At the DFT-r2SCAN level, Ag2In2Ga (C2/m) shows a volume of 21.3 Å^3/atom.
According to r²SCAN+rVV10, the point defect Pb_Cd in CdHgTe2 (I-42d) (1 out of 8) has a cell spin magnetic moment of 0.000 μB and a largest single-site spin moment (m_max) of 0.000 μB.
At the DFT-PBEsol level, RbCaSbI6 (P312) (+1.5% biaxial strain parallel to (0001)) shows a lowest ω_opt(Γ) (< 0 if imaginary) of 11.30 cm⁻¹.
At the DFT-r2SCAN level, Y2Mn2GeSiC (Cm) (remark: metallic, and in good metals electrons carry most of the heat) shows a ratio of bulk to shear moduli (K/G) of 1.52, a v_l of 5.68 km s⁻¹, a shear sound velocity of 3.36 km s⁻¹, an average sound velocity of 3.72 km s⁻¹, a characteristic Debye temperature Θ of 432 K and a minimum lattice thermal conductivity of 1.0 W/(m K).
At the r²SCAN+rVV10 level, C14H10MnN6O4 (Cc) shows a density of states effective mass for electrons of 7.2 m0, an effective density of states in the conduction band at 300 K of 4.8e+20 cm⁻³, a ΔE to next CB (same spin) of 0.01 eV, a m*_DOS,h of 13 m0, a N_V (300 K) of 1.1e+21 cm⁻³ and a separation of the two highest valence bands in the VBM spin channel of 0.18 eV.
At the PET-MAD-S 1.6 (machine-learned potential) level, the point defect V_Au^0 in BaInAuGe2 (I4mm) (25-atom cell, chemical potentials of the pure elements) shows a ΔE_f of 1.62 eV.
At the DFT-r2SCAN level, Hf2MnCo (P4/mmm) shows a Mn-projected spin moment magnitude from a calculation with spin-orbit coupling of 0.46 μB, a Co-projected spin moment magnitude from a calculation with spin-orbit coupling of 1.17 μB and a net spin magnetisation including spin-orbit coupling of 0.28 μB per formula unit.
According to DFT-HSE06, Pb on Bi's site in Bi4Se3S3 (Pmc21) (site 2a at 0 0.09 0) has a transition level (+1/-1) above E_v of 0.40 eV and a transition level (+1/-1) below E_c of 1.28 eV.
At the DFT (LDA) level, YNpH4 (P4/mmm) shows a volume of 11.2 Å^3/atom.
At the r²SCAN+rVV10 level, CsTlIn2I8 (R-3) shows an energy above the convex hull of 14 meV per atom, a cohesive energy of the solid of 2.52 eV atom⁻¹, a D_calc of 4.77 g/cm³ and an E_form (SOC) of -0.824 eV atom⁻¹.
At the DFT-r2SCAN level, the point defect V_Bi^0 in half-Heusler ScPdBi (in the bismuth-rich limit) (remark: ends as Pd on Bi's site beside a vacancy of Pd) shows a ΔE_f without atomic relaxation of 4.19 eV and a total moment difference (final − initial) of 1.1 μB.
According to DFT-r2SCAN, SrMg4Al (Pmma) has a Sr 4d projected DOS at the Fermi level (states/eV per Sr atom) of 0.71 and an Al 3p projected DOS at the Fermi level (states/eV per Al atom) of 0.33.
According to DFT-r2SCAN, NaCrAsO (Pmma) has a mean interband ε″ (800–2500 nm) of 7.3.
According to DFT-HSE06, the (010) surface of SrMgAu (Pnma) (slab thickness = 4.5 Å) has a work function of 2.33 eV.
According to DFT-r2SCAN, CaAuF5 (P-1) has an energy above the convex hull of 68 meV per atom, a cohesive energy of the solid of 3.89 eV atom⁻¹, a D_calc of 4.64 g/cm³ and an E_form (SOC) of -2.489 eV atom⁻¹.
According to DFT-r2SCAN, LaCo2Ni3 (Pmma) has a V_zz at the La nucleus of 5.75 ×10²¹ V/m², a La-site field-gradient asymmetry parameter of 0.12, a La quadrupolar coupling magnitude of 28.6 MHz, a highest ν_NQR(La) of 6.13 MHz, a V_zz at the Co nucleus of -4.92 ×10²¹ V/m² and a Co-site field-gradient asymmetry parameter of 0.56.